At the r2SCAN+D3(BJ) level, the neutral Va_Ga defect (next to 4 Sb) in In5Ga2AsSb6 (Cm) (42-atom cell) shows a calculated ε(lowest unoccupied) − ε(highest occupied) of 0.000 eV.